Simulation summary

Cu1 Zr2 in C2/m
functional: r2SCAN
Im ε_inter at ħω = 3 eV: 13
Im ε_inter at ħω = 5 eV: 8.0

Cs3 H9 Mn2 in P63/mmc
functional: r2SCAN
calculated smallest valence-to-conduction band separation at the same k-point: 1.44 eV

MnPd5Al2 in I4/mmm
functional: r2SCAN
ρλ product along the least favorable axis: 16.8 ×10⁻¹⁶ Ω m²

ordered Rb0.5Li0.5NO3 in P-4m2
functional: HSE06
calculated smallest valence-to-conduction band separation at the same k-point: 5.44 eV

Cu1 Ge1 Ta4 in I422
functional: r2SCAN
real part of the relative permittivity at 633 nm: 5.8
dielectric loss factor ε″ at 633 nm wavelength: 19

BaWTeO5F2 in P21/c, Cl on O's site, site 4e at 0.27 0.74 0.77
functional: r²SCAN with HSE06 band edges
emission linewidth at room temperature for hole capture by the 0 charge state: 0.66 eV

Sr4(CN2)N2 in Pnma, holes
functional: r²SCAN + SOC
remark: The undoped crystal's own electrons and holes change the coefficient by 10 μV/K or more up to 10¹⁸ per cm³ at 900 K, and the second set's often at heavier doping and lower temperature too. Those values hang on the gap, and on giving electrons and holes the same relaxation time. r2SCAN usually makes a gap too narrow; The holes are so heavy that they may hop rather than move in bands, which the calculation assumes
Seebeck coefficient at 600 K and a carrier concentration of 1e+18 cm⁻³: 764 uV/K
Seebeck coefficient at 600 K and a carrier concentration of 1e+19 cm⁻³: 566 uV/K
Seebeck coefficient at 600 K and a carrier concentration of 1e+20 cm⁻³: 368 uV/K
Seebeck coefficient at 600 K and a carrier concentration of 1e+21 cm⁻³: 171 uV/K

Cu1 Ge2 Sr2 in C2/m
functional: r2SCAN
closest atom–atom distance: 2.475 Å

Cs3Ca2CdCl9 in P-3m1
functional: r²SCAN+rVV10
electron DOS mass m_de: 0.69 m_e
effective density of states in the conduction band at room temperature: 1.4e+19 per cm³
energy of the next conduction band above the lowest one: 1.18 eV
effective hole mass: 2.4 m_e
hole density-of-states effective mass: 8.6 m_e
effective density of states for holes at room temperature: 6.4e+20 per cm³

TlNbO2F2 in Pc
functional: HSE06
calculated energy band gap: 4.21 eV

P3 S1 Te4 Y8 in R-3m
functional: r²SCAN+rVV10
bare intraband plasma frequency ħω_p: 3.30 eV
minimum unscreened plasma energy over polarizations: 2.21 eV
lowest volume plasmon energy E_p: 1.60 eV
width of the transparent region above the plasmon frequency: 0.00 eV
solar-weighted absorptance of an optically thick sample: 59 %
visible light transmittance of a 10 nm film: 52 %

Pd3 Sc1 in P63/mmc
functional: r2SCAN
σ_abs/V for a small spherical nanoparticle in water at λ = 400–700 nm: 9.6 μm²/μm³
σ_abs/V for a small spherical nanoparticle in water at λ = 700–1350 nm: 5.1 μm²/μm³

Co1 Cu1 Sc1 Sn1 in F-43m
functional: TASK
calculated energy band gap: 0.00 eV

Gd1 I2 La1 O2 in P4mm
functional: r²SCAN+rVV10
number of electrons in occupied 4f states per Gd atom: 7.1
centre of gravity of the occupied Gd 4f states with respect to the top of the valence band: -3.47 eV
number of electrons in occupied 2p states per O atom: 4.8
centre of gravity of the occupied O 2p states with respect to the top of the valence band: -2.47 eV
number of electrons in occupied 5p states per I atom: 5.3
centre of gravity of the occupied I 5p states with respect to the top of the valence band: -1.27 eV

Au6 Ga1 Sn2 in C2/m
functional: r2SCAN
Im ε_inter at ħω = 3 eV: 9.6
Im ε_inter at ħω = 5 eV: 4.7

Ca1 O6 V2 in C2/m
functional: r2SCAN
atomic volume: 14.2 Å³/atom

MgZnTe2 in I-42d, holes
functional: HSE06 + SOC
Seebeck coefficient at room temperature and a carrier concentration of 1e+18 cm⁻³: 496 uV/K
Seebeck coefficient at room temperature and a carrier concentration of 1e+19 cm⁻³: 301 uV/K
Seebeck coefficient at room temperature and a carrier concentration of 1e+20 cm⁻³: 127 uV/K
Seebeck coefficient at room temperature and a carrier concentration of 1e+21 cm⁻³: 36 uV/K

Ca3 N2 Sn3 Sr4 in Cmmm, 119Sn Mössbauer spectrum
functional: r2SCAN
mean isomer shift δ with respect to CaSnO3 or SnO2: 1.94 mm/s

Mg3 O4 Sn1 in R-3m
functional: SevenNet-0 (machine-learned potential)
ΔE_f: -2.17 eV/atom

Cu7 Na3 O5 in P-62c
functional: r²SCAN+U
total magnetic moment per atom: 0.00 μB/atom

Tl2NdTbS4 in P2/m
functional: r²SCAN+rVV10 shifted to the HSE06 gap
remark: 4f levels left out
calculated energy difference ΔE (absorption onset minus band gap): 0.94 eV
direct-transition absorption onset at α = 10 × 10⁴ cm⁻¹: 3.77 eV
direct optical absorption coefficient α at λ = 589 nm: 0.00 per μm
ideal PCE at 0.5 μm absorber thickness (direct transitions only): 3.4 %

F2 O1 Se1 in P21
functional: r²SCAN + SOC
SOC-induced valence-band spin splitting: 9 meV
spin-splitting parameter α of the valence band: 0.06 eV Å
spin-splitting energy ΔE (CB): 100 meV

L10 NiPt in P4/mmm
functional: PBEsol
resistivity ρ_a at room temperature: 4.2 uOhm cm
resistivity ρ_c at room temperature: 5.0 uOhm cm

ThPdAl in P-62m
functional: LDA
ΔE_f: -0.80 eV/atom

Cu5 La2 Rh5 in Pmmm
functional: r2SCAN
ΔE_f: -0.36 eV/atom

Ca2 Cl2 Fe2 O5 Sr1 in I4/mmm
functional: r2SCAN
ΔE_f: -2.53 eV/atom

Mg1 S1 Se2 Zn2 in I-4m2, +1% biaxial strain in the (100) plane
functional: r2SCAN
c lattice constant: 17.23 Å
theoretical density: 4.157 g/cc
mean nearest-neighbor separation: 2.433 Å
shortest Se–neighbor distance in the first coordination shell: 2.459 Å
d_max from Se to its first coordination shell: 2.556 Å
strain along the (100) plane normal: -0.757 %

ordered Mo0.5W0.5 in Amm2
functional: HSEsol
calculated energy band gap: 0.00 eV

ScPt3 on Ge(111)
functional: r²SCAN with HSE06 band edges
remark: this method failed its lab check
Schottky barrier Φ_n: 0.72 eV
Schottky barrier Φ_p: -0.07 eV

Ba2CaIn3Sn4 in P-4m2
functional: r2SCAN
density of states at the Fermi level with spin-orbit coupling: 0.49 per eV per atom

Ir2 Sn1 Y2 in Immm, 119Sn Mössbauer spectrum
functional: r2SCAN
Sn Mössbauer isomer shift with respect to CaSnO3 or SnO2: 1.53 mm/s
Sn quadrupole splitting: 1.11 mm/s
electric field gradient V_zz at Sn: -12.7 ×10²¹ V/m²
EFG asymmetry parameter η at the Sn site: 0.59

Ag1 Hg1 I3 in C2/m
functional: r²SCAN+rVV10
E_hull: 28 meV/atom
cohesive energy E_c: 1.93 eV/atom
theoretical density: 6.23 g/cc
formation energy with SOC: -0.273 eV/atom